Computed values

compound  space group  functional  result
LiZr4TiGe4  P4/m  PBEsol  unit cell volume 179.6 Å³; number of atoms in the cell 10
AuCu<sub>2</sub>Ag  I-4m2  PBEsol  unit cell volume 113.5 Å³; number of atoms in the cell 8; volume per atom 14.19 Å³
K2NiF4-type Ba<sub>2</sub>SnO<sub>4</sub>  -  PBEsol  unit cell volume (14 atoms) 227.0 Å³
Ag<sub>3</sub>GeO<sub>4</sub>  P-43n  r2SCAN  unit cell volume 219.0 Å³; number of formula units Z 2; volume per atom 13.69 Å³